Calculated properties

[rev-vdW-DF2] NbSn3S7Se (P3m1): cell volume V = 271.0 Å³, number of formula units Z = 1, volume per atom = 22.58 Å³
[SevenNet-l3i5 (machine-learned potential)] monoclinic Ti4Co2CuIn4 (P2/m): cell volume V (11 atoms) = 192.6 Å³
[r²SCAN] KMoO3 (Pm-3m): cell volume V (Z = 1) = 60.10 Å³
[LDA] cubic MnSe2 (Pa-3): cell volume V = 189.6 Å³, number of formula units Z = 4
[MACE-MPA-0 (machine-learned potential)] LiO (P42/mmc): cell volume V (4 atoms) = 45.03 Å³
[PET-OMat-S (machine-learned potential)] tetragonal TiRhAl2 (P4mm): cell volume V (Z = 1) = 60.12 Å³
[r²SCAN] hexagonal HoMgIn (P-62m): cell volume V (9 atoms) = 224.4 Å³
[PBE] orthorhombic PdAuGe2 (Pmn21): cell volume V = 144.8 Å³, number of formula units Z = 2, volume per atom = 18.11 Å³
[PET-MAD-S 1.6 (machine-learned potential)] In6Al2Sb3As5 (R3m): cell volume V (hexagonal axes) = 1409 Å³, number of formula units Z = 3
[PBE] rock-salt YN: cell volume V = 118.0 Å³, number of formula units Z = 4
[r2SCAN+rVV10] In2CrTe4 (P-3m1): cell volume V (Z = 1) = 230.5 Å³
[PBE] orthorhombic TmCr6Sn6 (Cmmm): cell volume V = 485.4 Å³, number of formula units Z = 2
[r2SCAN+SOC] MgLaAu2Zn2 (C2/m): cell volume V (12 atoms) = 244.3 Å³
[PBE] La2O2Te (P-3m1): cell volume V (Z = 1) = 113.8 Å³
[PBEsol] Ba2PdF6 (I4/mmm): cell volume V = 281.7 Å³, number of atoms in the cell = 18
[PBEsol] tetragonal GeBiSbS4 (I-4m2): cell volume V = 327.2 Å³, number of atoms in the cell = 14